Simulation summary

| Compound | Symmetry | Functional | Result |
|---|---|---|---|
| trigonal YInAlN3 | P3m1, no. 156 | PBEsol | cell volume V (6 atoms) 70.42 Å³ |
| CaCrF5 | C2/c | r2SCAN+U | cell volume V 395.6 Å³; number of atoms in the cell 28 |
| orthorhombic BaTbAgTe3 | Cmcm, no. 63 | r²SCAN | volume of the unit cell (Z = 4) 788.6 Å³; volume per atom 32.86 Å³ |
| tetragonal Ti4CuAg | P4/mmm, no. 123 | r²SCAN | unit cell volume (6 atoms) 96.84 Å³ |
| rhombohedral Ti3Mo3IrAl | R3, no. 146 | r2SCAN+D3(BJ) | volume of the unit cell (hexagonal axes) 364.3 Å³; number of formula units Z 3 |
| Y2Sc3InP6 | Cm | PBE | cell volume V (Z = 2) 495.4 Å³ |
| rhombohedral perovskite LaCuO3 | - | BEEF-vdW | unit cell volume (hexagonal axes, 30 atoms) 361.5 Å³ |
| monoclinic In5Al3N8 | C2/m, no. 12 | SevenNet-l3i5 (machine-learned potential) | unit cell volume 364.6 Å³; number of formula units Z 2 |
| tetragonal NaAcSe2 | I4_1/amd, no. 141 | r2SCAN+rVV10 | conventional cell volume (16 atoms) 484.3 Å³; volume per atom 30.27 Å³ |
| tetragonal Ca4ZnO5 | I4, no. 79 | r²SCAN | volume of the conventional unit cell 260.4 Å³; number of atoms in the cell 20 |
| orthorhombic IrCuIn2 | Amm2, no. 38 | r²SCAN | unit cell volume 138.5 Å³; number of formula units Z 2 |
| tetragonal iron selenide (FeSe) | I-4m2, no. 119 | r2SCAN+rVV10 | unit cell volume 88.20 Å³; number of atoms in the cell 4 |
| hexagonal barium germanate (BaGeO3) | P-62m, no. 189 | r²SCAN | volume of the unit cell 270.2 Å³; number of atoms in the cell 15 |
| triclinic CsCuInP6O18 | P-1, no. 2 | r²SCAN | cell volume V (27 atoms) 397.2 Å³ |
| YNi12B6 | R-3m | PBE | unit cell volume (hexagonal axes) 572.3 Å³; number of formula units Z 3; volume per atom 10.04 Å³ |
| AuHfTiO5 | Cmmm | r2SCAN+U | cell volume V (Z = 4) 409.6 Å³ |